Calculated properties

With a learned potential, harmonic, at constant volume, without any electrons' part, on a structure that the potential relaxed and DFT didn't, we obtain for Ca2Cu2Si3 in Cmcm a harmonic heat capacity at 298 K by a learned potential of 158.9 J/(mol K).
Calculations on Ti₄C in R-3m with PET-MAD, harmonic, at constant volume, on a structure that the potential relaxed and DFT didn't yield a harmonic heat capacity at 298 K by a learned potential of 102.5 J/(mol K).
Calculations on Bi₂O₃ (bismuth oxide) in P3 with a learned potential, harmonic, at constant volume, without any electrons' part, on a structure that the potential relaxed and DFT didn't yield a harmonic heat capacity at 298 K by a learned potential of 106.5 J/(mol K). In the lab, Bi2O3 (monoclinic, P21/c) shows a heat capacity of 113.5 J/(mol K) (298 K).
Calculations on YBiIrSe₅ in P2₁/m with PET-MAD, harmonic, at constant volume, on a structure that the potential relaxed and DFT didn't yield a harmonic heat capacity at 298 K by a learned potential of 191.2 J/(mol K).
Calculations on ZrMoO5 in P-1 with PET-MAD, harmonic, at constant volume, on a structure that the potential relaxed and DFT didn't yield a harmonic heat capacity at 298 K by a learned potential of 130.2 J/(mol K).
Calculations on Ti₂NbAl₂ in P2₁/m with PET-OMat, harmonic, at constant volume, on a structure that the potential relaxed and DFT didn't yield a harmonic heat capacity at 298 K by a learned potential of 112.5 J/(mol K).
Calculations on Sc₃Se₅ in P-1 with PET-MAD, harmonic, at constant volume, on a structure that the potential relaxed and DFT didn't yield a harmonic heat capacity at 298 K by a learned potential of 188.8 J/(mol K).
With a learned potential, harmonic, at constant volume, on a structure that the potential relaxed and DFT didn't, we obtain for GaSiO₃ in P-31m a harmonic heat capacity at 298 K by a learned potential of 78.0 J/(mol K).